{"formula": "(013) La3Y2Mg3 surface", "sg": "Immm, No. 71", "case": "terminated by Y over La", "xc": "r2SCAN meta-GGA", "WF [eV]": 2.79}
{"formula": "(110) YbMo2Al4 surface", "sg": "I4/mmm, No. 139", "case": "terminated by Al over 2 Mo", "xc": "r2SCAN meta-GGA", "WF [eV]": 4.80}
{"formula": "MoRuGe", "sg": "P-6m2", "case": "(11-20) surface, 10.5 Å film", "xc": "optPBE-vdW", "WF [eV]": 4.81}
{"formula": "Ca2PdCu", "sg": "P21/m", "case": "(001) surface, ending in Ca over Pd", "xc": "r2SCAN meta-GGA", "WF [eV]": 2.46}